Computed values

Calculations on SrZr4Se8 (space group R-3m, No. 166) with r2SCAN+rVV10 yield a net magnetic moment of 0.00 μB/formula unit.